Computed values

Compound; Symmetry; Theory; Remark; Result
KCuCl2 (potassium copper chloride); R-3m; PET-MAD-S 1.6 (machine-learned potential); -; unit cell volume (hexagonal axes, 12 atoms) 421.1 Å³
Ca3Cu2P2S; R-3m; r2SCAN+rVV10; -; "cell volume V (hexagonal axes) 463.0 Å³; number of formula units Z 3"
Cs2PdI6 (cesium palladium iodide); I4/mmm; DFT (r2SCAN); -; unit-cell volume (18 atoms) 767.6 Å³
tellurium (Te); Pm-3m; DFT-LDA; -; "volume of the unit cell 31.41 Å³; number of atoms in the cell 1"
C14H14BrNO4; P2_1; r2SCAN+rVV10; -; "unit cell volume 674.6 Å³; number of formula units Z 2"
MoFe2Ru3; R-3m; DFT (r2SCAN); -; conventional cell volume (hexagonal axes, 36 atoms) 486.0 Å³
Hf2ZrN (hafnium zirconium nitride); Cmmm; DFT (r2SCAN); -; cell volume (8 atoms) 141.2 Å³
CuMo3S4; P-1; r2SCAN+rVV10; -; volume of the unit cell (Z = 2) 269.4 Å³
Hf3SnSe8; P-3m1; PBE+D3(BJ); -; "cell volume V 295.6 Å³; number of formula units Z 1"
Sn3SiO8; C222; DFT (PBEsol); -; "conventional cell volume 296.3 Å³; number of atoms in the cell 24; volume per atom 12.35 Å³"
Hg3SeTe2; Imm2; Stillinger-Weber (force field); -; "unit cell volume 381.0 Å³; number of formula units Z 2"
Sr2Au3Ge (strontium gold germanide); R-3m; vdW-DF-cx; -; unit cell volume (hexagonal axes, Z = 3) 404.7 Å³
Mo3VSe8 (molybdenum vanadium selenide); P-6m2; r2SCAN+D3(BJ); -; cell volume (Z = 1) 245.7 Å³
La7Ge3; P63mc; DFT (r2SCAN); -; conventional cell volume (20 atoms) 643.6 Å³
CsCl-type LaAg; Pm-3m; DFT (PBEsol); -; cell volume (Z = 1) 52.85 Å³
Ta2V3Rh intermetallic; P6_3/mmc; DFT (r2SCAN); -; "unit cell volume 179.6 Å³; number of formula units Z 2"
Ca2CdTe3 (calcium cadmium telluride); P-3m1; DFT (r2SCAN); -; unit cell volume (6 atoms) 186.5 Å³
ScMn6Sn6 intermetallic; P6/mmm; DFT (PBE); -; "conventional cell volume 226.6 Å³; number of atoms in the cell 13; volume per atom 17.43 Å³"
Bi7O5F11; C2; rev-vdW-DF2; -; "unit-cell volume 692.3 Å³; number of atoms in the cell 46; volume per atom 15.05 Å³"
CsBi2F7 (cesium bismuth fluoride); P6_3/mmc; DFT (PBE); -; "unit cell volume 385.0 Å³; number of atoms in the cell 20; volume per atom 19.25 Å³"
α-boron oxide; -; r2SCANh; -; "unit cell volume 136.2 Å³; number of atoms in the cell 15"
SnBi2Te4 (tin bismuth telluride); Cccm; PET-OMAD-S (machine-learned potential); -; cell volume (28 atoms) 949.1 Å³
SrAuP (strontium gold phosphide); P-6m2; optB88-vdW; -; unit cell volume (9 atoms) 214.1 Å³
SnMo3S8 (tin molybdenum sulfide); Imm2; DFT-LDA; -; "unit cell volume (Z = 2) 431.5 Å³; volume per atom 17.98 Å³"
NaLiTaNbS6; R3; DFT (PBE); -; "unit cell volume (hexagonal axes) 623.9 Å³; number of formula units Z 3"
Al3BNP3; P1; DFT (PBEsol); doubtful: it relaxed to a cell whose proportions differ from the given one's by over 8%; conventional cell volume (Z = 1) 123.9 Å³
ZnAsSe; P-3m1; r2SCAN+D3(BJ); -; "conventional cell volume 151.0 Å³; number of formula units Z 2; volume per atom 25.16 Å³"
InGaAlP3; Pmm2; DFT (PBEsol); -; "conventional cell volume (12 atoms) 262.4 Å³; volume per atom 21.86 Å³"
Sn2TiS2Se4; P-3m1; r2SCAN+rVV10; -; "cell volume 216.7 Å³; number of formula units Z 1"
Sc4TiS8 (scandium titanium sulfide); R-3m; DFT (r2SCAN); -; unit cell volume (hexagonal axes, Z = 3) 801.5 Å³
LaRu2B2 (lanthanum ruthenium boride); Fddd; DFT (r2SCAN); -; unit cell volume (Z = 8) 604.8 Å³
HfTiCu intermetallic; I4mm; r2SCAN+SOC; -; "unit cell volume (6 atoms) 100.9 Å³; volume per atom 16.82 Å³"